1. SrRu2O6 (space group P-31m), +0.8% biaxial strain in the (10-10) plane: PBEsol+DMFT Sommerfeld coefficient γ 9.765 mJ/(mol K²)